formula  functional  remark  result  experiment
P6222 NbGe2(0001) on P4/nmm ZrSiS(001)  r2SCAN+rVV10  -  ideal work of separation (W_sep) 1.03 J m-2; shortest distance across the interface 2.54 Å; contact potential difference Φ(NbGe₂) − Φ(ZrSiS) -0.48 eV  -
As₂Te₃ (100) deposited on Nd₂O₃ (0001)  r2SCAN+rVV10  -  ideal work of separation (W_sep) 0.25 J m-2; shortest distance across the interface 3.25 Å; interface dipole potential step ΔV -0.05 eV  -
SrS (100) deposited on CuInSe₂ (110)  r2SCAN+rVV10  -  ideal work of separation (W_sep) 0.392 J m-2; shortest distance across the interface 2.61 Å; interface dipole potential step ΔV -1.13 eV  -
MoP₂ (111) deposited on RbLaSe₂ (0001)  r2SCAN+rVV10  this method failed a lab check: work of separation  ideal work of separation (W_sep) 0.31 J m-2  -
Pm-3m Ti3AlC(100) on P63/mmc Co(0001)  r2SCAN+rVV10  -  ideal work of separation (W_sep) 3.98 J m-2; shortest distance across the interface 2.03 Å; contact potential difference Φ(Ti₃AlC) − Φ(Co) -0.683 eV  -
RhTe (101̄0) deposited on WN (101̄0)  r2SCAN+rVV10  -  ideal work of separation (W_sep) 0.45 J m-2; shortest distance across the interface 3.14 Å; contact potential difference Φ(RhTe) − Φ(WN) -0.32 eV  -
Al (111) deposited on Mo₅Si₃ (110)  r2SCAN+rVV10  -  ideal work of separation (W_sep) 3.46 J m-2; shortest distance across the interface 2.58 Å; contact potential difference Φ(Al) − Φ(Mo₅Si₃) -0.52 eV  -
Cu (111) on an OsB₂ (210) substrate  r2SCAN+rVV10  -  separation work 3.02 J m-2; interfacial work of adhesion (bounded above by 2γ of the metal) 3.02 J m-2; contact angle 51 degrees; interfacial spacing d 1.22 Å  -
YPt₃ (100) deposited on cubic TaN (100)  r2SCAN+rVV10  -  ideal work of separation (W_sep) 3.32 J m-2; shortest distance across the interface 2.42 Å; contact potential difference Φ(YPt₃) − Φ(TaN) 2.20 eV  -
Si (110) deposited on Cu₂GeSe₃ (010)  r2SCAN+rVV10  -  ideal work of separation (W_sep) 2.16 J m-2; shortest distance across the interface 2.24 Å; interface dipole potential step ΔV -0.0867 eV  -
hexagonal C (0001) deposited on NbRuSb (110)  r2SCAN+rVV10  this method failed a lab check: work of separation  ideal work of separation (W_sep) 0.42 J m-2  -
RuO₂ (100) deposited on cubic ZrO₂ (111)  r2SCAN+rVV10  this method failed a lab check: work of separation  ideal work of separation (W_sep) 2.06 J m-2  -
P4/mmm TaRu(101) on Fm-3m TiN(100)  r2SCAN+rVV10  -  ideal work of separation (W_sep) 3.32 J m-2; shortest distance across the interface 2.16 Å; contact potential difference Φ(TaRu) − Φ(TiN) 1.91 eV  -
P63/mmc Tm(10-11) on P42/mnm SnO2(110)  r2SCAN+rVV10  this method failed a lab check: work of separation  ideal work of separation (W_sep) 7.35 J m-2  -
Er (101̄1) deposited on CaO (100)  r2SCAN+rVV10  this method failed a lab check: work of separation  ideal work of separation (W_sep) 1.15 J m-2  -
Fm-3m Al(111) on C2/m AlNbO4(20-1), fit 4  r2SCAN+rVV10  this method failed a lab check: work of separation  ideal work of separation (W_sep) 0.602 J m-2  -
CaO (100) deposited on Ca₂SnO₄ (101)  r2SCAN+rVV10  -  ideal work of separation (W_sep) 0.923 J m-2; shortest distance across the interface 2.22 Å; interface dipole potential step ΔV -0.387 eV  -
P63mc PbI2(0001) [4H polytype] on R-3m RbSmO2(10-14)  r2SCAN+rVV10  -  ideal work of separation (W_sep) 0.256 J m-2; shortest distance across the interface 3.31 Å; interface dipole potential step ΔV 0.561 eV  -
Co(0001) on C(111) (diamond structure)  r2SCAN+rVV10  this method failed its lab check  separation work 2.03 J m-2; interfacial work of adhesion (bounded above by 2γ of the metal) 2.03 J m-2; contact angle 102 degrees  Co on C (graphite): work of adhesion 3.2 J/m² (1773 K, liquid metal, contact angle)
Ia-3 Ho2O3(100) on P21/m Zn3Mo2O9(001)  r2SCAN+rVV10  -  ideal work of separation (W_sep) 1.37 J m-2; shortest distance across the interface 1.94 Å; interface dipole potential step ΔV 0.31 eV  -
PrMg (110) deposited on MnIr (112)  r2SCAN+rVV10  -  ideal work of separation (W_sep) 3.50 J m-2; shortest distance across the interface 2.79 Å; contact potential difference Φ(PrMg) − Φ(MnIr) -0.988 eV  -
Bi₂O₂Se (103) deposited on SrCuAs (0001)  r2SCAN+rVV10  -  ideal work of separation (W_sep) 0.96 J m-2; shortest distance across the interface 2.39 Å  -
ZnSnP₂ (110) deposited on GaAs (110)  r2SCAN+rVV10  -  ideal work of adhesion 1.81 J m-2; minimum film–substrate interatomic distance 2.34 Å; interfacial dipole shift 0.07 eV  -
F-43m InAs(110) on Fd-3m ZnGa2O4(110)  r2SCAN+rVV10  -  ideal work of separation (W_sep) 1.12 J m-2; shortest distance across the interface 2.16 Å; interface dipole potential step ΔV -0.615 eV  -